Computed values

Sn6PTe3S2 [C2/m] by r²SCAN+rVV10 -> hull distance 71 meV per atom, energy of cohesion 3.42 eV per atom, total DOS at the Fermi energy 0.29 per eV per atom, bare Sommerfeld coefficient 8.2 mJ/(mol K²), mass density 6.10 g/cm^3, energy of formation including the spin-orbit interaction -0.244 eV per atom
KAlSiO4 [P31c] by r2SCAN -> phonon entropy at 50 K 12.6 J/(mol K), phonon entropy at 100 K 39.9 J/(mol K), phonon entropy at 200 K 90.3 J/(mol K), phonon entropy at 298 K 133.0 J/(mol K), phonon entropy at 600 K 228.2 J/(mol K), phonon entropy at 1000 K 310.1 J/(mol K); vs measured: K2Al2Si2O8 (phase not stated): standard entropy = 266.1 J/(mol K) (298 K)
A15 SnZr₃ [No. 223] by r2SCAN -> hull distance 24 meV per atom, energy of cohesion 5.48 eV per atom, total DOS at the Fermi energy 1.00 per eV per atom, bare Sommerfeld coefficient 9.40 mJ/(mol K²), mass density 7.28 g/cm^3, energy of formation including the spin-orbit interaction -0.399 eV per atom
PtCo (101) [No. 141], 10.0 Å slab by PBEsol+DMFT -> electronic heat capacity coefficient 47.14 mJ/(mol K²)
Zn₂NiSc₃ [No. 164] by PBEsol+DMFT -> electronic heat capacity coefficient 10.404 mJ/(mol K²)
α-Bi₂Mg₃ by r²SCAN+rVV10 -> phonon entropy at 50 K 38.0 J/(mol K), phonon entropy at 100 K 87.0 J/(mol K), phonon entropy at 200 K 158.5 J/(mol K), phonon entropy at 298 K 205.0 J/(mol K), phonon entropy at 600 K 290.0 J/(mol K), phonon entropy at 1000 K 353.5 J/(mol K); vs measured: standard entropy = 191.9 J/(mol K) (298 K)
Au9In4 with Pd on 4 of 36 Au sites and Pb on 2 of 16 In sites by r2SCAN -> excess volume relative to the pure elements -6.35 %, formation energy -0.2008 eV/atom, decomposition energy (compound minus competing phases) 0.0051 eV/atom
a-Co₀.₈₁B₀.₁₉ by r2SCAN (remark: a learned potential made the glass) -> vibrational contribution to the entropy at room temperature 3.04 k_B per atom, zero-point energy (ZPE) 47.7 meV per atom
MgLa₂CaN [No. 123] by r²SCAN+rVV10 -> hull distance 39 meV per atom, energy of cohesion 4.12 eV per atom, total DOS at the Fermi energy 0.84 per eV per atom, bare Sommerfeld coefficient 9.95 mJ/(mol K²), mass density 4.43 g/cm^3
Zr₂NH₂ [No. 164] by r2SCAN -> hull distance 0.0 meV per atom, energy of cohesion 5.33 eV per atom, total DOS at the Fermi energy 0.33 per eV per atom, bare Sommerfeld coefficient 3.90 mJ/(mol K²), mass density 6.43 g/cm^3
MgCaBa [No. 107] by r2SCAN -> hull distance 40 meV per atom, energy of cohesion 1.97 eV per atom, total DOS at the Fermi energy 0.83 per eV per atom, bare Sommerfeld coefficient 5.88 mJ/(mol K²), mass density 2.63 g/cm^3
Ga₃NiCr₄ [No. 115], double counting: fixed, bands: pbesol, kelvin: 600 by PBEsol+DMFT at 600 K with a fixed double counting -> magnetic-ion contribution to the states at the poorer edge of the DMFT gap (0 if there is no gap or a wide band sets it) 0.00 %, electronic heat capacity coefficient by DMFT 72 mJ/(mol K²)